DFT results

Q: What does DFT-PBEsol give for RhMnHf2 (space group P4/mmm)?
A: The unit cell volume (4 atoms) is 63.47 Å³ and the volume per atom is 15.87 Å³.

Q: What does r²SCAN+rVV10 give for HgB3H2 (space group Fmmm)?
A: The unit cell volume (Z = 16) is 1254 Å³.

Q: What does PET-OMAD-S (machine-learned potential) give for EuGe2-type barium disilicide?
A: The unit cell volume is 73.73 Å³ and the number of formula units Z is 1.

Q: What does DFT-r2SCAN give for PbCsCO3F (space group P-6m2)?
A: The unit cell volume is 126.5 Å³ and the number of atoms in the cell is 7.